Computed values

When a Te-on-Cd antisite in tetragonal HgCdTe$_2$ in #115 is calculated with r2SCAN+rVV10 with HSE06 band edges (remark: further charges may be stable), the ZPL (e⁻ capture at q = +1) is 0.42 eV, the reorganisation energy λ for electron capture by a centre of charge +1 is 0.39 eV, the mean energy of the phonons coupled to electron capture by a center of charge +1 is 12 meV, the lower bound on the electron–phonon coupling strength (Huang–Rhys S) for electron capture at defect charge +1 is 32.3 and the classical energy barrier to non-radiative electron capture by the defect in charge state +1 is 0.00 eV.

We ran r2SCAN with HSE06 band edges on substitutional Li on the Mg site in rhombohedral MgCdO$_2$ in #160 (remark: further charges may be stable) and found that its ZPL (e⁻ capture at q = 0) is 1.39 eV, its reorganisation energy λ for electron capture by a centre of charge 0 is 0.80 eV, its mean energy of the phonons coupled to electron capture by a center of charge 0 is 49 meV, its lower bound on the electron–phonon coupling strength (Huang–Rhys S) for electron capture at defect charge 0 is 16.4, its classical energy barrier to non-radiative electron capture by the defect in charge state 0 is 0.11 eV and its PL peak position for radiative electron capture by the 0 charge state is 0.60 eV.

When cubic lead diselenide (PbSe$_2$) in #205 is calculated with DFT-PBEsol, the theoretical largest energy gap near the Fermi level is 0.281 eV and the theoretical gap between the highest occupied and lowest unoccupied levels is 0.281 eV.

When PtGe2 in P-1 is calculated with DFT-r2SCAN, the average Bader charge of Pt is -0.92 e and the average Bader charge of Ge is 0.46 e.

When orthorhombic Y$_4$P$_3$Sb in #65 is calculated with PET-OMat-S (machine-learned potential), the volume is 24.5 Å^3/atom.

When ferroelectric orthorhombic zirconia (+4.5% shear strain between [010] and [100]) is calculated with DFT-HSE06, the conduction-band effective mass is 1.80 m_0.

When Nb (Im-3m) is measured, the bulk modulus is 170.3 GPa (bcc, polycrystal, 298 K). We ran DFT-PBEsol on Nb in Im-3m and found that its bulk modulus is 184 GPa.

When rhombohedral Mg$_2$CdHg$_4$Te$_7$ in #160 is calculated with DFT-HSE06, the theoretical lowest direct bandgap is 0.608 eV.

When triclinic ZnV$_2$Te$_2$O$_{10}$ in #2 is calculated with DFT-r2SCAN, the heat of formation is -1.83 eV atom⁻¹.

When Sc3InS6 in R3 (temperature: 300, mass of: In, mass: 45.0) is calculated with Boltzmann equation in r2SCAN, with In's mass set to 45, the wave-like tunneling fraction of the lattice thermal conductivity at 300 K from the Boltzmann transport equation in r2SCAN with the mass of one element altered is 8.52 %, the relative weight of four-phonon processes in the scattering of heat-conducting phonons at 300 K after changing the mass of one atomic species (r2SCAN Boltzmann transport) is 6.2 %, the mean free path Λ$_{50}$ at which the normalized cumulative κ$_{lat}$ reaches 0.5 (r²SCAN BTE, one element's mass modified, T = 300 K) is 30.2 nm, the BTE-calculated LTC along the a axis at 300 K using r2SCAN with one element assigned a different mass is 3.89 W/m-K, the r2SCAN lattice thermal conductivity κ$_{lat}$ in the b direction at 300 K from the Boltzmann transport equation with one element's mass altered is 3.89 W/m-K and the phonon thermal conductivity in the c direction at 300 K from the BTE with r2SCAN force constants and one element assigned a different mass is 4.88 W/m-K.

When monoclinic BiMgS$_2$Cl in #12 is calculated with DFT-r2SCAN, the n-type DOS effective mass is 0.62 m_0, the effective density of states in the conduction band at 300 K is 1.2e+19 cm⁻³, the E$_{CB2}$ − E$_{CB1}$ is 0.45 eV, the effective hole mass is 1.4 m_0, the hole density-of-states effective mass is 1.5 m_0 and the effective density of states in the valence band at 300 K is 4.7e+19 cm⁻³.

When trigonal Y$_3$AsTe$_2$ in #164 is calculated with DFT-HSE06, the theoretical energy gap is 0.00 eV.

We ran r2SCAN+rVV10 on the orthorhombic Nb$_2$C (100)/β-TeO$_3$ (10$\bar{1}$1) interface and found that its shortest nearest-neighbor distance across the interface is 2.00 Å and its potential step due to the interface dipole is -3.93 eV.

When a bcc Nb (110)/hexagonal CdSe (10$\bar{1}$0) stack is calculated with r2SCAN+rVV10 with HSE06 band edges (remark: this method failed a lab check: a barrier's change between two metals on one substrate), the n-type SBH is 0.14 eV and the p-type SBH is 1.32 eV.

When monoclinic C$_{12}$H$_{13}$Br$_2$OP in #9 is calculated with r2SCAN+rVV10, the distance to the convex hull is 165 meV per atom, the cohesive energy per atom is 4.69 eV atom⁻¹ and the crystal density is 1.91 g/cm3.

We ran DFT-HSE06 on the Mn 2p3/2 level in stannite copper manganese tin sulfide in #121 and found that its binding energy relative to the valence band maximum is 638.34 eV.

We ran DFT-r2SCAN on La2YMgFe in P4/mmm and found that its plasma frequency ω$_p$ is 3.75 eV, its r.m.s. Fermi speed is 3.73 ×10⁵ m/s, its resistivity–mean free path product (ρλ) is 14.5 ×10⁻¹⁶ Ω m², its smallest principal plasma frequency is 3.29 eV, its largest intraband plasma frequency is 3.96 eV and its ρλ product along the best axis is 13.3 ×10⁻¹⁶ Ω m².

We ran HSE06+SOC on electrons in AgHg2InTe4 in I-42m and found that its S (300 K, doping 1e+18 cm⁻³) is -104 uV/K and its S (300 K, doping 1e+19 cm⁻³) is -38 uV/K.

When Cd3Hg2Se5 in I-4m2 (+2% uniaxial strain along [100]) is calculated with r2SCAN+SOC, the theoretical lowest direct bandgap is 0.164 eV.

We ran DFT-r2SCAN on hexagonal Sr$_3$PdAl$_3$Si$_2$ in #189 and found that its magnitude of C$_Q$(Pd) is 31.3 MHz, its highest Pd NQR frequency is 9.38 MHz, its electric field gradient (EFG) V$_{zz}$ at aluminum nuclei is -1.54 ×10²¹ V/m², its EFG asymmetry (Al) is 0.23, its magnitude of C$_Q$(Al) is 5.46 MHz and its highest Al NQR frequency is 1.62 MHz.

We ran r2SCAN+rVV10 on tetragonal Pb$_6$CdSe$_7$ in #139 and found that its heat of formation is -0.66 eV atom⁻¹.

Measurements on Na3BP2 (P21/c) find a density of 1.696 g/cm³ (monoclinic, single crystal, X-ray density). When monoclinic Na$_3$BP$_2$ in #14 is calculated with r2SCAN+rVV10, the crystal density is 1.74 g/cm3, the decomposition energy (negative if stable) is 26 meV per atom and the cohesive energy per atom is 3.25 eV atom⁻¹.

We ran DFT-HSE06 on cubic W$_6$PtAl in #200 and found that its volume is 15.4 Å^3/atom.

When Mg on Pr's site in Pr4Ga2O9 in P21/c (site 4e at 0.17 0.62 0.57) is calculated with r2SCAN with HSE06 band edges, the number of unpaired spins in the +2 charge state (4f electrons not counted) is 1, the number of unpaired spins in the +1 charge state (4f electrons not counted) is 0.00 and the number of unpaired spins in the -1 charge state (4f electrons not counted) is 0.00.

When monoclinic Hf$_2$S$_3$Se in #6 (-1.5% biaxial strain in the (100) plane) is calculated with rVV10, the min. optical phonon freq. at Γ (imag. as negative) is 55.19 cm⁻¹.

When trigonal TiCr$_5$Se$_6$ in #162 is calculated with DFT (LDA) (remark: doubtful: it includes the strain energy of another functional's geometry), the heat of formation is -0.26 eV atom⁻¹.

When a neutral Sn vacancy in trigonal Sr$_6$SiSn$_2$ in #157 (27-atom cell) is calculated with DFT (LDA) (remark: doubtful), the total magnetization of the cell is 0.245 μ_B and the largest local magnetic moment (spin contribution) is 0.004 μ_B.

We ran DFT (LDA) on the (11$\bar{1}$) face of monoclinic Rb$_2$BaSiO$_4$ in #12 and found that its surface energy γ is 0.40 J m-2.

When WMoTe2S2 in P-6m2 is calculated with r2SCAN+rVV10, the reflectance at a wavelength of 450 nm is 41 %, the reflectance at a wavelength of 550 nm is 39 %, the reflectance at a wavelength of 633 nm is 42 % and the reflectance at a wavelength of 650 nm is 43 %.

We ran DFT (LDA) on trigonal Be$_3$Cd$_3$SeTe$_5$ in #156 and found that its volume is 26.3 Å^3/atom.

When orthorhombic Nb$_2$V$_3$B$_6$ in #65 is calculated with DFT-r2SCAN, the Im ε$_{inter}$ at ħω = 0.5 eV is 62, the Im ε$_{inter}$ at ħω = 0.75 eV is 37, the Im ε$_{inter}$ at ħω = 1 eV is 39, the Im ε$_{inter}$ at ħω = 1.25 eV is 33, the Im ε$_{inter}$ at ħω = 1.5 eV is 28 and the Im ε$_{inter}$ at ħω = 2 eV is 21.

We ran r2SCAN shifted to the HSE06 gap on orthorhombic Sr$_2$GaAlS$_5$ in #36 and found that its static index of refraction (electronic only) is 2.28, its electronic part of the relative permittivity (ε$_{el}$) is 5.18, its RI at 589 nm is 2.37, its long-wavelength refractive-index anisotropy is 0.056, its 589 nm birefringence is 0.071 and its Abbe number is 19.